compound  space group  functional  remark  result
trigonal Ni₂MoO₆  P3̄1m  r²SCAN+U  -  magnetic moment per formula unit 0.00 μB
KNa2YI6  R3  r²SCAN+rVV10  -  magnetic moment per formula unit 0.00 μB
monoclinic AsSe₂  C2/m  r²SCAN+rVV10  -  total spin moment 0.00 μB per formula unit
cubic Ti₃PdO  Pm3̄m  DFT (r2SCAN)  -  total magnetic moment per formula unit 1.0 μB
trigonal Ta₃Be₂GaC  P3m1  DFT (r2SCAN)  -  total magnetic moment 0.00 μB per formula unit
BaCu3Sn4O12  Im-3  r²SCAN+U  -  magnetic moment 3.0 μB/formula unit
triclinic Li₂Mn₃F₈  P1̄  r²SCAN+U  the magnetic order is undecided  net moment m per formula unit 5.00 Bohr magnetons
LiLaTa2O7  I-4m2  hybrid DFT (HSE06)  -  net magnetic moment 0.00 μB per formula unit